First-principles data

ordered Si₀.₅Ge₀.₂₅Sn₀.₂₅ (space group R3m), (101̄0)-plane biaxial strain: +3%, cell clamped out of plane
functional: PET-MAD-S 1.6 (machine-learned potential)
energy difference ΔE with respect to the unstrained lattice: 21.54 meV per atom
avg. in-plane stress (+ = tension): 4.392 GPa

RbBeAs (space group C2/m)
functional: r2SCAN+rVV10
density ρ: 3.61 g/cm³
cohesive energy E_c: 3.15 eV/atom

LiSb₃O₈ (space group P2)
functional: LDA
density ρ: 6.37 g/cm³

zinc blende ZnSe (space group F4̄3m), biaxial ε_∥ = +0.75%, (001) plane
functional: PBEsol
electron effective mass: 0.09 m_e
lab value: unstrained ZnSe (cubic, F-43m): electron mass 0.16 m_e

GaSb, doped with 10^20.23 cm⁻³ Be, grown at 700 °C with anion share 0.7
functional: r2SCAN
log₁₀(p/cm⁻³): 20.23
thermal ionisation energy of the acceptor: 0.00997 eV
log10(compensating charge concentration [cm^-3]): 15.12
dopant chemical potential relative to saturation: -0.202 eV

AuHgPb (space group F4̄3m)
functional: r2SCAN with spin-orbit coupling
Fermi-surface-averaged spin splitting in r²SCAN: 126 meV

CuAl₃ (space group P4/mmm)
functional: PBEsol
density of states within about 0.2 eV of the Fermi energy: 0.294 states/eV per atom
average band velocity magnitude at E_F: 10.33 10⁵ m/s
Hill shear modulus: 52.90 GPa
Young's modulus E in the Hill approximation: 134.6 GPa
C11: 186.0 GPa
C12: 63.12 GPa

Rb₃La₂H₆ (space group P3̄m1)
functional: PBE
volume: 24.5 Å^3/atom